Calculated properties

Calculations on hexagonal Sn3Zn6Ba2 (P-62m) with r²SCAN yield an imaginary dielectric function ε2 (interband only) at 0.5 eV of 6.8, an imaginary dielectric function ε2 (interband only) at 0.75 eV of 11, an imaginary dielectric function ε2 (interband only) at 1 eV of 24, an imaginary dielectric function ε2 (interband only) at 1.25 eV of 25, an imaginary dielectric function ε2 (interband only) at 1.5 eV of 25 and an imaginary dielectric function ε2 (interband only) at 2 eV of 28.
With r²SCAN, we obtain for a H interstitial defect next to C incorporated on the Si sublattice in low quartz (SiO2) a (-1/+1) charge transition level above the VBM of 4.06 eV.
With r²SCAN, we obtain for rhombohedral InF3(02-21) surface (R-3c) a surface energy of 0.78 J/m².
Calculations on n-type conduction in rhombohedral Al4CdAs4S (R3m) with HSE06 + SOC yield a 600 K Seebeck coefficient when doped to 1e+18 carriers per cubic centimeter of -566 uV/K, a 600 K Seebeck coefficient when doped to 1e+19 carriers per cubic centimeter of -369 uV/K, a 600 K Seebeck coefficient when doped to 1e+20 carriers per cubic centimeter of -184 uV/K and a 600 K Seebeck coefficient when doped to 1e+21 carriers per cubic centimeter of -50 uV/K.
With HSE, we obtain for K2CrF6 (P63mc) a calculated smallest valence-to-conduction band separation at the same k-point of 3.36 eV.
With r²SCAN, we obtain for monoclinic ZrTlS2F (P21/m) an energy spacing of the two uppermost valence bands of 0.46 eV.
Calculations on monoclinic Al4GaInP2As4 (Cm) with HSE yield a cell volume per atom of 22.9 Å³/atom.
With PET-OMat-S (machine-learned potential), we obtain for monoclinic Ga6TeSSe (Cm) a formation energy of -0.21 eV per atom.